## Pd3Ga7 (space group Im-3m)
r2SCAN results
rms Fermi velocity: 0.94 ×10⁶ m/s
logarithmic average phonon frequency ω_log: 11 meV
α²F(ω)/ω-weighted RMS phonon energy: 14 meV
EPC constant λ × second moment of the phonon energy ⟨ω²⟩: 71 meV²
phonon energy at which the cumulative electron-phonon coupling λ(ω) reaches half its total: 10 meV
energy of the highest-frequency phonon mode: 32 meV

## ThPd2Si2 (space group #139)
PBEsol + spin-orbit coupling results
rms Fermi velocity: 0.58 ×10⁶ m/s
logarithmic average phonon frequency ω_log: 15 meV
α²F(ω)/ω-weighted RMS phonon energy: 21 meV
EPC constant λ × second moment of the phonon energy ⟨ω²⟩: 160 meV²
phonon energy at which the cumulative electron-phonon coupling λ(ω) reaches half its total: 13 meV
energy of the highest-frequency phonon mode: 52 meV